{"compound": "Al2Ir2Zn", "space_group": "P-3m1, No. 164", "method": "DFT (r2SCAN)", "magnetic moment [μB/formula unit]": 0.00}
{"compound": "MoN4Si2", "space_group": "P6_3/mmc, No. 194", "method": "DFT (PBE)", "total magnetic moment per formula unit [μB]": 0.00}
{"compound": "CoPZr", "space_group": "Pnma, No. 62", "method": "DFT (PBEsol)", "magnetic moment [μB per formula unit]": 0.00}
{"compound": "Co5Fe3", "space_group": "Pmm2, No. 25", "method": "DFT (LDA)", "remark": "another spin order may be lower", "net moment per formula unit [μB]": 16.32}
{"compound": "orthorhombic Ga2Se3", "method": "DFT (PBE)", "net moment [μB/formula unit]": 0.00}
{"compound": "Al2EuNiZn", "space_group": "Fmm2, No. 42", "method": "hybrid DFT (HSE06)", "remark": "another spin order may be lower", "net magnetic moment per formula unit [μB]": 7.25}
{"compound": "CaCsH4Pd2", "space_group": "P4/mmm, No. 123", "method": "DFT (r2SCAN)", "magnetic moment per formula unit [μB]": 0.00}
{"compound": "AlBaCu5", "space_group": "P-3, No. 147", "method": "DFT (r2SCAN)", "magnetic moment [μB per formula unit]": 0.00}
{"compound": "CdMgSe4Zn2", "space_group": "I-42m, No. 121", "method": "r2SCAN+rVV10", "magnetic moment [μB per formula unit]": 0.00}
{"compound": "Ba2PbS6Sc2", "space_group": "C2/c, No. 15", "method": "DFT (r2SCAN)", "total magnetic moment [μB/formula unit]": 0.00}
{"compound": "CsMnSe3Y", "space_group": "Cmcm, No. 63", "method": "r2SCAN+rVV10", "net magnetic moment per formula unit [μB]": 0.00}
{"compound": "Pd8Mn", "space_group": "I4/mmm", "method": "HSE03", "net magnetic moment per formula unit [μB]": 7.24}
{"compound": "Al2Pd5U", "space_group": "I4/mmm, No. 139", "method": "DFT (r2SCAN)", "net moment per formula unit [μB]": 2.6}
{"compound": "Co2Cu3", "space_group": "R-3m", "method": "DFT (r2SCAN)", "remark": "other calculations of this phase find no net moment", "magnetic moment [μB per formula unit]": 3.58}
{"compound": "Ga2SbSe", "space_group": "P4/mmm", "method": "r2SCAN+rVV10", "net magnetic moment per formula unit [μB]": 0.00}
{"compound": "ClF3Si", "space_group": "R3m, No. 160", "method": "r2SCAN+rVV10", "total spin moment [μB/formula unit]": 0.00}
{"compound": "Os4Ru4Sn3Ta4Ti3W12", "space_group": "Amm2, No. 38", "method": "DFT (r2SCAN)", "net magnetic moment [μB per formula unit]": 0.00}
{"compound": "Ta2Ni9Cu", "space_group": "P4/mmm", "method": "DFT (r2SCAN)", "remark": "the magnetic order is undecided", "magnetic moment [μB per formula unit]": 0.44}
{"compound": "Li3Hg", "space_group": "I4/mmm", "method": "DFT (r2SCAN)", "total spin moment [μB/formula unit]": 0.00}
{"compound": "ReSSe3W", "space_group": "P3m1, No. 156", "method": "DFT (r2SCAN)", "remark": "another spin order may be lower", "magnetic moment [μB per formula unit]": 0.94}
{"compound": "CoNi3", "space_group": "I4/mmm, No. 139", "method": "DFT (r2SCAN)", "net magnetic moment [μB per formula unit]": 4.1}
{"compound": "FeLaSr", "space_group": "Cmcm, No. 63", "method": "PBEsol+SOC", "remark": "another spin order may be lower", "net magnetic moment [μB per formula unit]": 0.87}
{"compound": "S3SeSnTi", "space_group": "P3m1, No. 156", "method": "PBE+D3(BJ)", "net magnetic moment [μB per formula unit]": 0.11}
{"compound": "C2NZr6", "space_group": "P4_2/mnm, No. 136", "method": "DFT (r2SCAN)", "net moment per formula unit [μB]": 0.00}